According to MACE-MPA-0 (machine-learned potential), AgLa₅S₈ (I4̄) has a conventional cell volume (28 atoms) of 664.1 Å³.
At the PBEsol level, In₄GaBAs₆ (Cm) shows a conventional cell volume (Z = 2) of 586.6 Å³ and a volume per atom of 24.44 Å³.
At the r²SCAN+U level, Ag2Mn3O8 (C2/m) shows a conventional cell volume of 292.8 Å³, a number of atoms in the cell of 26 and a volume per atom of 11.26 Å³.
At the PBE+D3 level, orthorhombic SiS₂ (Ibam) shows a conventional cell volume of 299.6 Å³ and a number of formula units Z of 4.
According to GFN1-xTB (tight binding), Al₃InP₂As₂ (Pmm2) has a conventional cell volume of 181.4 Å³ and a number of formula units Z of 1.
At the r2SCAN level, Al₂Ni₃PdTa₂ (P3m1) shows a conventional cell volume (Z = 1) of 112.1 Å³.
According to MACE-MPA-0+D3(BJ) (machine-learned potential), BiTlK₂I₄Br₂ (P1) has a conventional cell volume of 435.2 Å³ and a number of formula units Z of 1.
At the r²SCAN+rVV10 level, BiSbTe (Pnma) shows a conventional cell volume of 397.1 Å³, a number of formula units Z of 4 and a volume per atom of 33.09 Å³.
According to HSE06, SnNa₂MgSSe₃ (Cm) has a conventional cell volume (16 atoms) of 463.7 Å³ and a volume per atom of 28.98 Å³.
At the r2SCAN level, SnLuLi (P6₃mc) shows a conventional cell volume of 523.4 Å³, a number of formula units Z of 8 and a volume per atom of 21.81 Å³.
According to LDA, MoSSe (P6̄m2) has a conventional cell volume of 109.1 Å³ and a number of formula units Z of 2.
At the MACE-MPA-0 (machine-learned potential) level, ordered Cs₀.₅K₀.₅Cl (R3̄m) shows a conventional cell volume (hexagonal axes, 12 atoms) of 454.8 Å³ and a volume per atom of 37.90 Å³.